Simulation summary

We ran isotropic Eliashberg theory in r2SCAN on trigonal Ti$_{2}$NbC$_{2}$N in P$\bar{3}$m1 (spin-orbit: if heavy) and found that its r2SCAN superconducting transition temperature from isotropic Eliashberg theory including any spin-orbit correction is 5.8 K.